First-principles data

With r2SCAN+rVV10, we obtain for CaCl2 (Pbcn) an average atomic basin volume of calcium from Bader analysis of 13.2 Å³ and an average atomic basin volume of chlorine from Bader analysis of 34.0 Å³. With r²SCAN, we obtain for Mg3Zr2Ti2 (Cmmm) a CIELAB lightness of 87, a CIELAB red-green coordinate a* of -1, a b* value of 0.00 and a metric chroma C*<sub>ab</sub> of 1. With r2SCAN+U+rVV10, we obtain for TlMnInBr6 (P-31c) a per-atom electron population of the occupied Tl(6s) states of 2.0, a normalized first moment of the occupied Tl 6s projected density of states about the VBM of -3.47 eV, a per-atom electron population of the occupied Tl(6p) states of 0.8, a per-atom electron population of the occupied Mn(3d) states of 5.2, a normalized first moment of the occupied Mn 3d projected density of states about the VBM of -3.32 eV and a per-atom electron population of the occupied In(5s) states of 0.9. With r2SCAN+rVV10, we obtain for Ru(10-10) on BaF<sub>2</sub>(111), coincidence cell 2 a minimum distance across the interface d<sub>min</sub> of 2.24 Å and an interface dipole (ID) of 1.66 eV. Calculations on Na4TlF5 (C2/m) with r2SCAN shifted to the HSE06 gap yield a long-wavelength index of refraction of 1.60, an electronic dielectric constant of 2.57, a 589 nm refractive index of 1.65, an optical birefringence (λ → ∞) of 0.122, a birefringence at 589 nm of 0.175 and an Abbe value of 17. With r²SCAN, we obtain for HfOZr (P2<sub>1</sub>/c, monoclinic) an elastic shear modulus of 105 GPa, a Young's modulus E of 263 GPa, a lateral contraction ratio ν of 0.25, a ρ of 10.2 g/cm3, an incompressibility K of 177 GPa and a universal anisotropy of 0.03. Calculations on a 2D form of Bi<sub>2</sub>GaSb<sub>3</sub>Te<sub>9</sub> (Cm, monoclinic) (layer number N = 1) with r2SCAN+D4 yield a formation enthalpy of -0.1 eV per atom. Calculations on mobile electrons in CaMoO<sub>6</sub>Sr<sub>2</sub> (P2<sub>1</sub>/c, monoclinic) with r2SCAN + SOC yield a Seebeck coefficient at 600 K and a carrier concentration of 1e+18 cm⁻³ of -715 μV/K, a Seebeck coefficient at 600 K and a carrier concentration of 1e+19 cm⁻³ of -517 μV/K, a Seebeck coefficient at 600 K and a carrier concentration of 1e+20 cm⁻³ of -322 μV/K and a Seebeck coefficient at 600 K and a carrier concentration of 1e+21 cm⁻³ of -145 μV/K. Calculations on amorphous Si<sub>0.5</sub>Bi<sub>0.39</sub>Hf<sub>0.11</sub>O<sub>1.805</sub> with r2SCAN+rVV10 (remark: a learned potential made the glass) yield an optical relative permittivity ε<sub>opt</sub> of 3.57 and a total static dielectric constant of 14.8. With r²SCAN, we obtain for Au<sub>5</sub>Cu<sub>5</sub>La<sub>2</sub> (Pmmm, orthorhombic) a per-atom electron population of the occupied La(5d) states of 2.2, an E<sub>F</sub>-referenced center of mass of the occupied La 5d partial DOS of -3.16 eV, a per-atom electron population of the occupied La(4f) states of 0.2, an E<sub>F</sub>-referenced center of mass of the occupied La 4f partial DOS of -2.90 eV, a per-atom electron population of the occupied Cu(3d) states of 9.8 and an E<sub>F</sub>-referenced center of mass of the occupied Cu 3d partial DOS of -2.77 eV. With r²SCAN, we obtain for B<sub>2</sub>Li<sub>2</sub>Na<sub>2</sub>O<sub>5</sub> (Cmcm, orthorhombic) (T = 300 K) a b-direction phonon thermal conductivity k<sub>ph</sub> of 2.0 W m-1 K-1 and a lattice thermal conductivity along the c axis of 2.0 W m-1 K-1. Calculations on ScNbNi2Sn2 (R3m) with HSE06 + SOC yield an undoped electrical conductivity over relaxation time along the a axis at 300 K of 6e-05 ×10¹⁸ per Ω m s, an undoped electrical conductivity over relaxation time along the a axis at 600 K of 0.055 ×10¹⁸ per Ω m s, an undoped electrical conductivity over relaxation time along the a axis at 900 K of 0.65 ×10¹⁸ per Ω m s, an undoped electrical conductivity over relaxation time along the c axis at 300 K of 3.5e-05 ×10¹⁸ per Ω m s, an undoped electrical conductivity over relaxation time along the c axis at 600 K of 0.033 ×10¹⁸ per Ω m s and an undoped electrical conductivity over relaxation time along the c axis at 900 K of 0.39 ×10¹⁸ per Ω m s. With r2SCAN+rVV10 with HSE06 band edges, we obtain for CaCl<sub>2</sub>(010) on top of Cu<sub>2</sub>ZnGeSe<sub>4</sub>(101) a valence band offset of CaCl<sub>2</sub> with respect to Cu<sub>2</sub>ZnGeSe<sub>4</sub> of -3.22 eV and a conduction band offset of CaCl<sub>2</sub> with respect to Cu<sub>2</sub>ZnGeSe<sub>4</sub> of 3.03 eV. Calculations on Bi<sub>2</sub>FeO<sub>6</sub>Sc (P4/mmm, tetragonal) with LDA (remark: doubtful: it includes the strain energy of another functional's geometry) yield a formation enthalpy of -2.0 eV per atom. With r²SCAN, we obtain for MnNi5Si (P4/mmm) a net magnetization of 0.7 Bohr magnetons per atom. With r²SCAN, we obtain for CsF<sub>8</sub>LiU (I-4, tetragonal) a net magnetization of 0.0 Bohr magnetons per atom. Calculations on Co<sub>6</sub>Fe (R-3m, rhombohedral) with r²SCAN yield a bare conduction-electron plasma energy E<sub>p</sub> of 7.65 eV, an unscreened plasma energy (minimum over polarisation directions) of 7.52 eV, a lowest plasmon energy of 15.39 eV, a −ε<sub>1</sub>/ε<sub>2</sub> at 633 nm of 0.13, a percentage of solar radiation absorbed by an opaque slab of 30 % and a visible transmittance T<sub>vis</sub> at a film thickness of 10 nm of 28 %. With r²SCAN, we obtain for Lu<sub>3</sub>Sb<sub>2</sub>Se<sub>2</sub>Y (Cm, monoclinic) (same cell size and shape as YLu<sub>3</sub>Sb<sub>2</sub>Te<sub>2</sub>) a frequency of the lowest Γ-point optical mode (negative values denote imaginary frequencies) of 53.21 cm⁻¹. With r2SCAN+rVV10, we obtain for In<sub>2</sub>Se<sub>2</sub>Te (Cc, monoclinic) a net magnetization of 0.0 Bohr magnetons per atom. With HSE, we obtain for Bi8MoAs7S24 (P1) a calculated band gap E<sub>g</sub> of 1.6 eV. With r²SCAN, we obtain for Cs2RuClBr5 (I4mm) a frequency of the lowest Γ-point optical mode (negative values denote imaginary frequencies) of -37.59 cm⁻¹. With HSE, we obtain for Tl3Bi3US8 (R-3m) a calculated band gap E<sub>g</sub> of 1.3 eV. Calculations on the neutral Nb vacancy (V<sub>Nb</sub>) in N<sub>3</sub>NbTa<sub>5</sub> (R3, rhombohedral) (pure-element reservoirs, 36-atom supercell) with PET-OMat-S (machine-learned potential) yield an E<sub>form</sub> of 1.7 eV. Calculations on GaTi<sub>3</sub>Zn<sub>2</sub> (Cmmm, orthorhombic) with r²SCAN yield a bulk modulus K of 118 GPa.